When ZnAuLa<sub>6</sub> [I4/mmm] is calculated with DFT-r2SCAN, the average QTAIM atomic volume of La is 33.0 Å3, the average QTAIM atomic volume of Au is 34.2 Å3 and the average QTAIM atomic volume of Zn is 28.4 Å3.

We ran DFT-r2SCAN on GaAu<sub>2</sub>MgLa [I-4m2] and found that its average QTAIM atomic volume of La is 22.8 Å3, its average QTAIM atomic volume of Mg is 6.4 Å3, its average QTAIM atomic volume of Au is 30.4 Å3 and its average QTAIM atomic volume of Ga is 19.6 Å3.

We ran DFT-r2SCAN on Bi<sub>2</sub>SrBaO<sub>6</sub> [P2<sub>1</sub>] and found that its average QTAIM atomic volume of Ba is 24.0 Å3, its average QTAIM atomic volume of Sr is 17.0 Å3, its average QTAIM atomic volume of Bi is 14.9 Å3 and its average QTAIM atomic volume of O is 15.0 Å3.

We ran DFT-r2SCAN on CrBa<sub>2</sub>N<sub>3</sub> [Cmcm] and found that its average QTAIM atomic volume of Ba is 25.9 Å3, its average QTAIM atomic volume of Cr is 8.3 Å3 and its average QTAIM atomic volume of N is 17.1 Å3.

When Zn<sub>2</sub>SrGe<sub>2</sub> [P4/nmm] is calculated with DFT-r2SCAN, the average QTAIM atomic volume of Sr is 18.9 Å3, the average QTAIM atomic volume of Zn is 16.7 Å3 and the average QTAIM atomic volume of Ge is 24.4 Å3.

We ran DFT-r2SCAN on Fe<sub>5</sub>Ge [P-3m1] and found that its average QTAIM atomic volume of Fe is 11.4 Å3 and its average QTAIM atomic volume of Ge is 14.7 Å3.

When PdS<sub>2</sub> [P2<sub>1</sub>/c] is calculated with r2SCAN+rVV10, the average QTAIM atomic volume of Pd is 17.9 Å3 and the average QTAIM atomic volume of S is 19.7 Å3.

When Ga<sub>3</sub>Nb<sub>5</sub> [I4/mcm] is calculated with DFT-r2SCAN, the average QTAIM atomic volume of Nb is 16.5 Å3 and the average QTAIM atomic volume of Ga is 17.4 Å3.

When Sn<sub>3</sub>Ti<sub>10</sub>Sb<sub>3</sub> [P-62m] is calculated with DFT-r2SCAN, the average QTAIM atomic volume of Ti is 13.3 Å3, the average QTAIM atomic volume of Sn is 27.9 Å3 and the average QTAIM atomic volume of Sb is 28.6 Å3.

When MgC<sub>2</sub> [P4<sub>2</sub>/mnm] is calculated with DFT-r2SCAN, the average QTAIM atomic volume of Mg is 5.7 Å3 and the average QTAIM atomic volume of C is 16.3 Å3.

We ran DFT-r2SCAN on Nb<sub>4</sub>GeC<sub>2</sub>Sb [P-6m2] and found that its average QTAIM atomic volume of Nb is 13.2 Å3, its average QTAIM atomic volume of Ge is 20.2 Å3, its average QTAIM atomic volume of C is 11.9 Å3 and its average QTAIM atomic volume of Sb is 24.3 Å3.

When InPd<sub>6</sub>Sr<sub>2</sub>Sb [C2/m] is calculated with DFT-r2SCAN, the average QTAIM atomic volume of Sr is 20.2 Å3, the average QTAIM atomic volume of Pd is 23.4 Å3, the average QTAIM atomic volume of In is 21.7 Å3 and the average QTAIM atomic volume of Sb is 24.7 Å3.

When CaBe2Ge2-type Pd<sub>2</sub>SrSb<sub>2</sub> is calculated with DFT-r2SCAN, the average QTAIM atomic volume of Sr is 19.6 Å3, the average QTAIM atomic volume of Pd is 22.5 Å3 and the average QTAIM atomic volume of Sb is 26.3 Å3.

We ran DFT-r2SCAN on BaIrCuAl5 [Imm2] and found that its average QTAIM atomic volume of Ba is 25.6 Å3, its average QTAIM atomic volume of Ir is 39.9 Å3, its average QTAIM atomic volume of Cu is 27.7 Å3 and its average QTAIM atomic volume of Al is 12.2 Å3.

When InK<sub>3</sub>P<sub>2</sub> [Ibam] is calculated with r2SCAN+rVV10, the average QTAIM atomic volume of K is 24.6 Å3, the average QTAIM atomic volume of In is 20.9 Å3 and the average QTAIM atomic volume of P is 45.0 Å3.

We ran r2SCAN+rVV10 on C<sub>14</sub>H<sub>10</sub>F<sub>4</sub>N<sub>2</sub>O<sub>4</sub> [P-1] and found that its average QTAIM atomic volume of C is 8.1 Å3, its average QTAIM atomic volume of H is 5.0 Å3, its average QTAIM atomic volume of O is 16.6 Å3, its average QTAIM atomic volume of N is 13.9 Å3 and its average QTAIM atomic volume of F is 15.0 Å3.

We ran DFT-r2SCAN on Sn<sub>3</sub>ZnLa<sub>3</sub> [C2/m] and found that its average QTAIM atomic volume of La is 26.3 Å3, its average QTAIM atomic volume of Zn is 20.2 Å3 and its average QTAIM atomic volume of Sn is 35.4 Å3.

We ran DFT-r2SCAN on MgCu<sub>2</sub>SiSe<sub>4</sub> [Pmn2<sub>1</sub>] and found that its average QTAIM atomic volume of Cu is 15.4 Å3, its average QTAIM atomic volume of Mg is 7.0 Å3, its average QTAIM atomic volume of Si is 9.1 Å3 and its average QTAIM atomic volume of Se is 32.2 Å3.

When CsKMoF6 [P-31c] is calculated with r2SCAN+U, the average QTAIM atomic volume of Cs is 38.1 Å3, the average QTAIM atomic volume of K is 20.1 Å3, the average QTAIM atomic volume of Mo is 10.5 Å3 and the average QTAIM atomic volume of F is 17.5 Å3.

We ran DFT-r2SCAN on SrBr<sub>2</sub>·2H<sub>2</sub>O [C2/c] and found that its average QTAIM atomic volume of Sr is 18.4 Å3, its average QTAIM atomic volume of O is 16.5 Å3, its average QTAIM atomic volume of H is 2.3 Å3 and its average QTAIM atomic volume of Br is 37.4 Å3.

We ran r2SCAN+rVV10 on C<sub>8</sub>H<sub>12</sub>ClN<sub>3</sub>O [P-1] and found that its average QTAIM atomic volume of C is 9.3 Å3, its average QTAIM atomic volume of H is 4.8 Å3, its average QTAIM atomic volume of O is 13.7 Å3, its average QTAIM atomic volume of N is 15.4 Å3 and its average QTAIM atomic volume of Cl is 33.7 Å3.

We ran DFT-r2SCAN on Nb<sub>13</sub>AgO<sub>33</sub> [C2] and found that its average QTAIM atomic volume of Ag is 23.2 Å3, its average QTAIM atomic volume of Nb is 9.4 Å3 and its average QTAIM atomic volume of O is 15.2 Å3.

When PtIr<sub>2</sub>W<sub>2</sub>B<sub>5</sub> [Imm2] is calculated with DFT-r2SCAN, the average QTAIM atomic volume of W is 12.1 Å3, the average QTAIM atomic volume of Ir is 16.2 Å3, the average QTAIM atomic volume of Pt is 17.0 Å3 and the average QTAIM atomic volume of B is 6.8 Å3.

When Ga<sub>2</sub>Y<sub>2</sub>Te [R-3m] is calculated with DFT-r2SCAN, the average QTAIM atomic volume of Y is 16.9 Å3, the average QTAIM atomic volume of Ga is 24.1 Å3 and the average QTAIM atomic volume of Te is 40.0 Å3.

We ran DFT-r2SCAN on GaPdNiMn [F-43m] and found that its average QTAIM atomic volume of Mn is 10.7 Å3, its average QTAIM atomic volume of Ni is 13.1 Å3, its average QTAIM atomic volume of Pd is 17.1 Å3 and its average QTAIM atomic volume of Ga is 12.6 Å3.

We ran DFT-r2SCAN on Sr<sub>2</sub>VP<sub>3</sub>O<sub>12</sub> [C2/c] and found that its average QTAIM atomic volume of Sr is 17.4 Å3, its average QTAIM atomic volume of V is 6.2 Å3, its average QTAIM atomic volume of P is 2.9 Å3 and its average QTAIM atomic volume of O is 15.5 Å3.

When Ag<sub>5</sub>Sc<sub>4</sub>Ca [P4/mmm] is calculated with DFT-r2SCAN, the average QTAIM atomic volume of Ca is 15.0 Å3, the average QTAIM atomic volume of Sc is 12.2 Å3 and the average QTAIM atomic volume of Ag is 28.9 Å3.

When Sr2SmSbO6 [P21/c] is calculated with DFT-r2SCAN, the average QTAIM atomic volume of Sr is 16.8 Å3, the average QTAIM atomic volume of Sm is 14.9 Å3, the average QTAIM atomic volume of Sb is 8.9 Å3 and the average QTAIM atomic volume of O is 14.6 Å3.

We ran r2SCAN+rVV10 on AuRb<sub>4</sub>H<sub>3</sub> [Pmmm] and found that its average QTAIM atomic volume of Rb is 31.9 Å3, its average QTAIM atomic volume of Au is 46.8 Å3 and its average QTAIM atomic volume of H is 24.0 Å3.

We ran r2SCAN+rVV10 on PbHS [P21/c] and found that its average QTAIM atomic volume of Pb is 28.7 Å3, its average QTAIM atomic volume of H is 9.2 Å3 and its average QTAIM atomic volume of S is 28.7 Å3.

When C<sub>20</sub>H<sub>20</sub>F<sub>6</sub>PS<sub>12</sub> [P1] is calculated with r2SCAN+rVV10, the average QTAIM atomic volume of C is 9.9 Å3, the average QTAIM atomic volume of H is 6.2 Å3, the average QTAIM atomic volume of P is 2.1 Å3, the average QTAIM atomic volume of S is 24.0 Å3 and the average QTAIM atomic volume of F is 14.4 Å3.

When Bi<sub>2</sub>ZnLa [I4/mmm] is calculated with r2SCAN+rVV10, the average QTAIM atomic volume of La is 23.9 Å3, the average QTAIM atomic volume of Zn is 18.4 Å3 and the average QTAIM atomic volume of Bi is 34.3 Å3.